compound & symmetry & method & result \\
\hline
Ti5RuPd4 & P4/mmm & DFT (r2SCAN) & plasma frequency 3.71 eV; rms Fermi velocity 3.26 ×10⁵ m/s; resistivity times mean free path 12.2 ×10⁻¹⁶ Ω m²; lowest plasma frequency 1.87 eV; highest plasma frequency 4.35 eV; resistivity times mean free path along best axis 8.98 ×10⁻¹⁶ Ω m² \\
Ba$_{5}$Ga$_{2}$Ge$_{7}$ (barium gallium germanide) & C2/m, monoclinic & DFT (r2SCAN) & plasma frequency 1.40 eV; rms Fermi velocity 2.65 ×10⁵ m/s; resistivity times mean free path 72.1 ×10⁻¹⁶ Ω m²; lowest plasma frequency 1.20 eV; highest plasma frequency 1.66 eV; resistivity times mean free path along best axis 57.5 ×10⁻¹⁶ Ω m² \\
Pd$_{7}$InSi$_{2}$ (palladium indium silicide) & I4/mmm, tetragonal & DFT (r2SCAN) & plasma frequency 4.79 eV; rms Fermi velocity 6.69 ×10⁵ m/s; resistivity times mean free path 15.5 ×10⁻¹⁶ Ω m²; lowest plasma frequency 4.62 eV; highest plasma frequency 5.12 eV; resistivity times mean free path along best axis 13.2 ×10⁻¹⁶ Ω m² \\
Sc$_{6}$Pt$_{2}$O (scandium platinum oxide) & P2$_{1}$/c, monoclinic & DFT (r2SCAN) & plasma frequency 1.18 eV; rms Fermi velocity 1.92 ×10⁵ m/s; resistivity times mean free path 71.7 ×10⁻¹⁶ Ω m²; lowest plasma frequency 0.89 eV; highest plasma frequency 1.39 eV; resistivity times mean free path along best axis 53.5 ×10⁻¹⁶ Ω m² \\
HoCoSi$_{2}$ (holmium cobalt silicide) & Cmcm, orthorhombic & DFT (r2SCAN) & plasma frequency 4.73 eV; rms Fermi velocity 5.62 ×10⁵ m/s; resistivity times mean free path 12.7 ×10⁻¹⁶ Ω m²; lowest plasma frequency 2.74 eV; highest plasma frequency 5.85 eV; resistivity times mean free path along best axis 8.52 ×10⁻¹⁶ Ω m² \\
Sr$_{4}$Ag intermetallic & Pm$\bar{3}$m, cubic & DFT (r2SCAN) & plasma frequency 3.16 eV; rms Fermi velocity 4.86 ×10⁵ m/s; resistivity times mean free path 25.7 ×10⁻¹⁶ Ω m²; spin polarisation of current 10 % \\
Ba$_{2}$Zn intermetallic & I4/mmm, tetragonal & r²SCAN+rVV10 & plasma frequency 3.60 eV; rms Fermi velocity 4.36 ×10⁵ m/s; resistivity times mean free path 17.5 ×10⁻¹⁶ Ω m²; lowest plasma frequency 3.13 eV; highest plasma frequency 3.82 eV; resistivity times mean free path along best axis 15.5 ×10⁻¹⁶ Ω m² \\
Sr$_{2}$MgPt$_{4}$Sb$_{3}$ (strontium magnesium platinum antimonide) & P$\bar{4}$m2, tetragonal & DFT (r2SCAN) & plasma frequency 4.21 eV; rms Fermi velocity 6.19 ×10⁵ m/s; resistivity times mean free path 18.3 ×10⁻¹⁶ Ω m²; lowest plasma frequency 3.90 eV; highest plasma frequency 4.36 eV; resistivity times mean free path along best axis 16.0 ×10⁻¹⁶ Ω m² \\
InO$_{8}$P$_{2}$Sr & C2/m, monoclinic & DFT (r2SCAN) & plasma frequency 1.09 eV; rms Fermi velocity 1.18 ×10⁵ m/s; resistivity times mean free path 53.2 ×10⁻¹⁶ Ω m²; lowest plasma frequency 0.45 eV; highest plasma frequency 1.65 eV; resistivity times mean free path along best axis 25.6 ×10⁻¹⁶ Ω m² \\
Y2MgZn & P4/mmm & DFT (r2SCAN) & plasma frequency 3.01 eV; rms Fermi velocity 2.89 ×10⁵ m/s; resistivity times mean free path 17.6 ×10⁻¹⁶ Ω m²; lowest plasma frequency 2.75 eV; highest plasma frequency 3.47 eV; resistivity times mean free path along best axis 13.5 ×10⁻¹⁶ Ω m² \\
Sc2Pd4GaAl & P4/mmm & DFT (r2SCAN) & plasma frequency 5.67 eV; rms Fermi velocity 6.45 ×10⁵ m/s; resistivity times mean free path 10.0 ×10⁻¹⁶ Ω m²; lowest plasma frequency 5.59 eV; highest plasma frequency 5.72 eV; resistivity times mean free path along best axis 9.95 ×10⁻¹⁶ Ω m² \\
Pt$_{4}$SnSb$_{3}$ (platinum tin antimonide) & Pmm2, orthorhombic & DFT (r2SCAN) & plasma frequency 5.29 eV; rms Fermi velocity 7.29 ×10⁵ m/s; resistivity times mean free path 13.8 ×10⁻¹⁶ Ω m²; lowest plasma frequency 4.99 eV; highest plasma frequency 5.61 eV; resistivity times mean free path along best axis 11.8 ×10⁻¹⁶ Ω m² \\